We ran DFT (r2SCAN) on Pd4Te3Se2 [C2/m, No. 12] and found that its number of electrons in occupied 4p states per Se atom is 4.5 and its occupied Se 4p band centre relative to EF is -3.53 eV.
When Sr2H3Br [P-3m1, No. 164] is calculated with DFT (r2SCAN), the number of electrons in occupied 1s states per H atom is 1.7, the normalized first moment of the occupied H 1s projected density of states about the VBM is -2.79 eV, the number of electrons in occupied 4p states per Br atom is 5.7 and the normalized first moment of the occupied Br 4p projected density of states about the VBM is -4.52 eV.
We ran r²SCAN+rVV10 on Sr5CaS6 [C2/m, No. 12] and found that its number of electrons in occupied 3p states per S atom is 5.5 and its normalized first moment of the occupied S 3p projected density of states about the VBM is -1.14 eV.
We ran DFT (r2SCAN) on V3Fe5 [Cmmm, No. 65] and found that its number of electrons in occupied 3d states per V atom is 3.9, its occupied V 3d band centre relative to EF is -2.45 eV, its number of electrons in occupied 3d states per Fe atom is 6.7 and its occupied Fe 3d band centre relative to EF is -2.90 eV.
We ran DFT (r2SCAN) on Y2Ni4CuSb3 [P-4m2, No. 115] and found that its number of electrons in occupied 5s states per Sb atom is 1.5, its occupied Sb 5s band centre relative to EF is -10.52 eV, its number of electrons in occupied 5p states per Sb atom is 3.8 and its occupied Sb 5p band centre relative to EF is -4.06 eV.
We ran r²SCAN+rVV10 on C16H10BrN4O3Re [P-1, No. 2] and found that its number of electrons in occupied 5d states per Re atom is 5.8, its normalized first moment of the occupied Re 5d projected density of states about the VBM is -2.24 eV, its number of electrons in occupied 2p states per C atom is 2.6, its normalized first moment of the occupied C 2p projected density of states about the VBM is -5.38 eV, its number of electrons in occupied 2p states per O atom is 4.4 and its normalized first moment of the occupied O 2p projected density of states about the VBM is -5.78 eV.
We ran DFT (r2SCAN) on Mg3Pd4Zn4 [I4/mmm, No. 139] and found that its number of electrons in occupied 4d states per Pd atom is 9.6, its occupied Pd 4d band centre relative to EF is -3.23 eV, its number of electrons in occupied 3d states per Zn atom is 10 and its occupied Zn 3d band centre relative to EF is -7.51 eV.
When Ba2Mo3O10 [C2/m, No. 12] is calculated with r²SCAN+U, the number of electrons in occupied 5p states per Ba atom is 5.9, the normalized first moment of the occupied Ba 5p projected density of states about the VBM is -11.88 eV, the number of electrons in occupied 4d states per Mo atom is 3.4, the normalized first moment of the occupied Mo 4d projected density of states about the VBM is -5.11 eV, the number of electrons in occupied 2p states per O atom is 4.9 and the normalized first moment of the occupied O 2p projected density of states about the VBM is -3.79 eV.
When Zr2MnFe [P4/mmm, No. 123] is calculated with DFT (r2SCAN), the number of electrons in occupied 4d states per Zr atom is 3.2, the occupied Zr 4d band centre relative to EF is -1.97 eV, the number of electrons in occupied 3d states per Mn atom is 5.6, the occupied Mn 3d band centre relative to EF is -2.73 eV, the number of electrons in occupied 3d states per Fe atom is 6.8 and the occupied Fe 3d band centre relative to EF is -2.01 eV.
We ran DFT (r2SCAN) on Ba3Bi2ScO9 [P-3m1] and found that its number of electrons in occupied 3d states per Sc atom is 1.2, its occupied Sc 3d band centre relative to EF is -3.77 eV, its number of electrons in occupied 2p states per O atom is 5.1 and its occupied O 2p band centre relative to EF is -3.20 eV.
When Na2AgRhBr6 [R3, No. 146] is calculated with r²SCAN+rVV10, the number of electrons in occupied 4d states per Ag atom is 9.9, the normalized first moment of the occupied Ag 4d projected density of states about the VBM is -2.51 eV, the number of electrons in occupied 4d states per Rh atom is 7.8, the normalized first moment of the occupied Rh 4d projected density of states about the VBM is -1.84 eV, the number of electrons in occupied 4p states per Br atom is 5.4 and the normalized first moment of the occupied Br 4p projected density of states about the VBM is -2.23 eV.
When TlPtF6 [R-3, No. 148] is calculated with DFT (r2SCAN), the number of electrons in occupied 2p states per F atom is 5.5 and the normalized first moment of the occupied F 2p projected density of states about the VBM is -3.93 eV.
When C8H18O4S4 [C2/c] is calculated with r²SCAN+rVV10, the number of electrons in occupied 2p states per C atom is 3.2, the normalized first moment of the occupied C 2p projected density of states about the VBM is -4.00 eV, the number of electrons in occupied 1s states per H atom is 0.8, the normalized first moment of the occupied H 1s projected density of states about the VBM is -5.05 eV, the number of electrons in occupied 2p states per O atom is 4.8 and the normalized first moment of the occupied O 2p projected density of states about the VBM is -3.12 eV.
When NaGe3As3 [Pmc21] is calculated with r²SCAN+rVV10, the number of electrons in occupied 4s states per Ge atom is 1.5, the normalized first moment of the occupied Ge 4s projected density of states about the VBM is -8.25 eV, the number of electrons in occupied 4p states per Ge atom is 2.5, the number of electrons in occupied 4s states per As atom is 1.6, the normalized first moment of the occupied As 4s projected density of states about the VBM is -10.50 eV and the number of electrons in occupied 4p states per As atom is 3.6.
We ran DFT (r2SCAN) on SrPd3P [P4mm] and found that its number of electrons in occupied 4d states per Pd atom is 9.4, its occupied Pd 4d band centre relative to EF is -3.05 eV, its number of electrons in occupied 3p states per P atom is 3.8 and its occupied P 3p band centre relative to EF is -4.43 eV.
We ran DFT (r2SCAN) on Sc4AsTe2Se [P2/m, No. 10] and found that its number of electrons in occupied 3d states per Sc atom is 1.9, its occupied Sc 3d band centre relative to EF is -2.91 eV, its number of electrons in occupied 4s states per As atom is 1.6, its occupied As 4s band centre relative to EF is -11.78 eV, its number of electrons in occupied 4p states per As atom is 4.1 and its occupied As 4p band centre relative to EF is -3.66 eV.
When Y3InSe [Pnma, No. 62] is calculated with r²SCAN+rVV10, the number of electrons in occupied 4p states per Se atom is 4.5 and the occupied Se 4p band centre relative to EF is -4.94 eV.
When HgNiCoF6 [P-31c, No. 163] is calculated with r²SCAN+U, the number of electrons in occupied 5d states per Hg atom is 9.9, the normalized first moment of the occupied Hg 5d projected density of states about the VBM is -4.73 eV, the number of electrons in occupied 3d states per Ni atom is 8.1, the normalized first moment of the occupied Ni 3d projected density of states about the VBM is -2.49 eV, the number of electrons in occupied 3d states per Co atom is 7.1 and the normalized first moment of the occupied Co 3d projected density of states about the VBM is -2.09 eV.
We ran DFT (r2SCAN) on NaErWMoO8 [I-4, No. 82] and found that its number of electrons in occupied 2p states per O atom is 4.8 and its normalized first moment of the occupied O 2p projected density of states about the VBM is -2.18 eV.
When C18H28CuN6O10 [P-1] is calculated with r²SCAN+rVV10, the number of electrons in occupied 2p states per C atom is 2.7, the normalized first moment of the occupied C 2p projected density of states about the VBM is -6.19 eV, the number of electrons in occupied 2p states per O atom is 4.6 and the normalized first moment of the occupied O 2p projected density of states about the VBM is -4.63 eV.
We ran DFT (r2SCAN) on BaMgGa2Al [I-4m2] and found that its number of electrons in occupied 3p states per Al atom is 2.4 and its occupied Al 3p band centre relative to EF is -2.94 eV.
When Ac2SF4 [R-3m, No. 166] is calculated with DFT (r2SCAN), the number of electrons in occupied 6d states per Ac atom is 1.0, the normalized first moment of the occupied Ac 6d projected density of states about the VBM is -3.62 eV, the number of electrons in occupied 5f states per Ac atom is 0.4, the normalized first moment of the occupied Ac 5f projected density of states about the VBM is -3.41 eV, the number of electrons in occupied 3p states per S atom is 4.7 and the normalized first moment of the occupied S 3p projected density of states about the VBM is -0.54 eV.
We ran r²SCAN+U on NaGdCu6O8 [Pm-3, No. 200] and found that its number of electrons in occupied 2p states per O atom is 5.1 and its normalized first moment of the occupied O 2p projected density of states about the VBM is -3.30 eV.
We ran DFT (r2SCAN) on Ba3Zn4Al4 [I-43m, No. 217] and found that its number of electrons in occupied 5p states per Ba atom is 6.0, its occupied Ba 5p band centre relative to EF is -13.68 eV, its number of electrons in occupied 3d states per Zn atom is 10, its occupied Zn 3d band centre relative to EF is -7.31 eV, its number of electrons in occupied 3p states per Al atom is 3.1 and its occupied Al 3p band centre relative to EF is -2.21 eV.
When ScRuIrIn [Pmmm] is calculated with DFT (r2SCAN), the number of electrons in occupied 3d states per Sc atom is 1.8, the occupied Sc 3d band centre relative to EF is -2.40 eV, the number of electrons in occupied 4d states per Ru atom is 7.5, the occupied Ru 4d band centre relative to EF is -1.62 eV, the number of electrons in occupied 5d states per Ir atom is 8.1 and the occupied Ir 5d band centre relative to EF is -2.51 eV.
When Mg6AuGa5 [Cmmm, No. 65] is calculated with DFT (r2SCAN), the number of electrons in occupied 5d states per Au atom is 9.8, the occupied Au 5d band centre relative to EF is -5.26 eV, the number of electrons in occupied 4s states per Ga atom is 1.6, the occupied Ga 4s band centre relative to EF is -6.02 eV, the number of electrons in occupied 4p states per Ga atom is 2.9 and the occupied Ga 4p band centre relative to EF is -3.07 eV.
When NaIn(IO3)4 [P21/c, No. 14] is calculated with r²SCAN+rVV10, the number of electrons in occupied 2p states per O atom is 4.9 and the normalized first moment of the occupied O 2p projected density of states about the VBM is -2.27 eV.
We ran DFT (r2SCAN) on SrPdPtIn2 [P4/nmm, No. 129] and found that its number of electrons in occupied 5p states per In atom is 2.2 and its occupied In 5p band centre relative to EF is -2.75 eV.
When CoRh2Ga3 [P4/mmm, No. 123] is calculated with DFT (r2SCAN), the number of electrons in occupied 3d states per Co atom is 8.0, the occupied Co 3d band centre relative to EF is -2.11 eV, the number of electrons in occupied 4d states per Rh atom is 8.4, the occupied Rh 4d band centre relative to EF is -3.10 eV, the number of electrons in occupied 4s states per Ga atom is 1.0 and the occupied Ga 4s band centre relative to EF is -8.11 eV.
When BiPtSe [P3m1] is calculated with DFT (r2SCAN), the number of electrons in occupied 4p states per Se atom is 4.4 and the occupied Se 4p band centre relative to EF is -3.41 eV.
When Ca2Ag4Ga5 [Immm, No. 71] is calculated with DFT (r2SCAN), the number of electrons in occupied 4d states per Ag atom is 9.8, the occupied Ag 4d band centre relative to EF is -5.45 eV, the number of electrons in occupied 4s states per Ga atom is 1.3, the occupied Ga 4s band centre relative to EF is -6.49 eV, the number of electrons in occupied 4p states per Ga atom is 2.6 and the occupied Ga 4p band centre relative to EF is -2.99 eV.
When Sc3Ru3Ge2Si [P-62m, No. 189] is calculated with DFT (r2SCAN), the number of electrons in occupied 4p states per Ge atom is 3.1, the occupied Ge 4p band centre relative to EF is -3.07 eV, the number of electrons in occupied 3p states per Si atom is 2.7 and the occupied Si 3p band centre relative to EF is -4.30 eV.